hexavanadium tridecaoxide in C2/m | PBE0 | net magnetic moment: 4.00 μB/formula unit
Ni3V2O8 in Cmce | GGA-PBEsol (remark: in its own antiferromagnetic order) | magnetic moment per formula unit: 0.00 μB
Fe2Ir4Cu3 in C2/m | HISS (remark: another spin order may be lower) | total magnetic moment: 9.95 μB per formula unit
iron monoboride in Pnma | MS2 | magnetic moment per formula unit: 1.23 μB
BaAgCuTe2 in P21/c | r²SCAN+rVV10 | total magnetic moment: 0.00 μB per formula unit
PbDy2Si2S8 in C2/c | r²SCAN (remark: 4f moments left out) | net magnetic moment: 0.00 μB/formula unit
HfSi in I41/amd | r²SCAN | net moment m per formula unit: 0.00 μB
CsMnBiCl6 in P312 | DFT-LDA | magnetic moment: 5.00 μB per formula unit